| Compound | Symmetry | System | Theory | Result | expt. |
|---|---|---|---|---|---|
| Mo3V2 | #166 | - | r2SCAN-L | N(E) within ~0.2 eV of EF 0.622 states/eV per atom | - |
| AuCuCa2O4 | #123 | - | mBEEF | N(E) within ~0.2 eV of EF 0.640 states/eV per atom | - |
| TlCoRhTi | #216 | - | PBEsol | N(E) within ~0.2 eV of EF 0.550 states/eV per atom; average Fermi velocity 3.027 10⁵ m/s; spin polarization around the Fermi energy 49.12 %; shear modulus (VRH average) 44.40 GPa; aggregate Young's modulus Y (VRH) 123.1 GPa; elastic stiffness constant C11 212.5 GPa | - |
| FeGe2 | #140 | -1.6% uniaxial strain parallel to [001] | PBEsol+SOC | N(E) within ~0.2 eV of EF 0.477 states/eV per atom; maximum local spin moment 1.327 μB; largest orbital moment magnitude on any atom 0.022 μB | unstrained FeGe2 (I4/mcm): ordered moment = 1 μB (for Fe, 4.2 K, approximate) |